According to r2SCAN+U shifted to the HSE06 gap, Na₄AlCr₃O₈ (R3̄m) has an ordinary index no at 589 nm (E ⊥ c) of 1.94 and a nc(589 nm) of 1.81. At the r2SCAN+U shifted to the HSE06 gap level, Co₂F₅ (Cc) shows a 589 nm refractive index along an indicatrix axis inclined at 4° to a of 1.84, a 589 nm index of refraction with vibration direction nearly normal to (001) of 2.02 and a RI at 589 nm (along b) of 2.50.